DFT results

crystal & symmetry & system & measured & method & remark & result \\
\hline
CaSi(BO3)2 & R-3 & - & - & r2SCAN & - & energy of formation -2.90 eV per atom \\
a-Ti₀.₉Sc₀.₁O₁.₉₅ gate dielectric on GaN & - & - & - & dielectric-dependent PBE0 & a learned potential made the glass & theoretical insulator gap 4.766 eV \\
orthorhombic lithium hexafluoroaluminate & - & Hᵢ center, growth conditions giving the lowest defect formation energy & - & r²SCAN with HSE06 band edges & - & formation energy with Fermi level at valence band top (charge +1) -3.57 eV; formation energy with Fermi level at valence band top (charge 0) 3.79 eV; formation energy with Fermi level at valence band top (charge -1) 9.87 eV \\
I41md TaAs(001) on I23 Bi12GeO20(100) & - & - & - & r²SCAN+rVV10 & - & shortest distance across 1.80 Å \\
CoGe(BO₃)₂ & R3̄, No. 148 & - & - & r²SCAN+U and HSE06 & - & highest polar longitudinal frequency 1421 cm-1 \\
LaC6N9 & Cmcm & - & - & r2SCAN & - & highest mode slope 5.2 cm-1/GPa; highest mode Gruneisen parameter 0.05; least Gruneisen parameter of modes from 50 cm-1 -1.2; bulk modulus 21 GPa \\
Y₂ScBN₄ & Pmmm, No. 47 & - & - & PBEsol & - & volume 12.0 Å³ per atom \\
CaZnGe & P63/mmc & - & - & r²SCAN+SOC & The undoped crystal's own electrons and holes change the coefficient by 10 μV/K or more up to 10²⁰ per cm³ at 300 K, up to 10²⁰ at 600 K and up to 10²⁰ at 900 K, and the second set's often at heavier doping and lower temperature too. Those values, of which some even have their sign reversed, hang on the overlap, and on giving electrons and holes the same relaxation time. r2SCAN can close a real gap. HSE06 gives these bands no gap & undoped conductivity over relaxation time (300 K) 29 ×10¹⁸ per Ω m s; undoped conductivity over relaxation time (600 K) 35 ×10¹⁸ per Ω m s; undoped conductivity over relaxation time (900 K) 43 ×10¹⁸ per Ω m s \\
Na₂PtSe₂ & Cmc2₁, No. 36 & uniaxial strain ∥ [010]: +1.2% & - & PBEsol & - & volume 22.4 Å³ per atom \\
monoclinic perovskite bismuth scandate & - & Pb_{Bi} center, growth conditions giving the lowest defect formation energy & - & r²SCAN with HSE06 band edges & - & formation energy with Fermi level at valence band top (charge +1) -0.24 eV; formation energy with Fermi level at valence band top (charge -1) 2.18 eV \\
barium tetraphosphate & P1, No. 1 & - & Ba3P4O13 (phase not stated): density 4.1 g/cm³ (Eu-doped) & r2SCAN & - & energy above hull 2 meV/atom; cohesive energy 5.72 eV/atom; density 4.05 g/cm³ \\
Th₃Pd₆As₅ & Pmmn, No. 59 & - & - & r2SCAN & - & volume 19.3 Å³ per atom \\
rhombohedral Y2(CN2)3 & R-3c, #167 & substitutional Mn impurity at the Y site & - & r²SCAN with HSE06 band edges & - & emission width at 300 K (electron capture at charge 0) 0.71 eV \\
periclase (magnesium oxide) & - & Mg 2p photoelectron line, reference: magnesium, in space group 194 & - & r2SCAN & - & binding energy from the valence band top 47.72 eV; binding energy shift -1.78 eV; initial state part of the shift -4.13 eV; screening part of the shift 2.36 eV \\
KCuFe(PO₄)₂ & P2₁/c, No. 14 & - & - & r²SCAN+U & - & net moment 0.00 μB per atom \\
Ag2IrCl6 & R-3 & - & - & r²SCAN+rVV10 & - & layer net moment 1 μB per formula unit; layer thickness between outermost nuclei 2.69 Å; layer strain when freed -0.2 %; layer spacing in the crystal 5.34 Å; shortest contact between layers 3.49 Å \\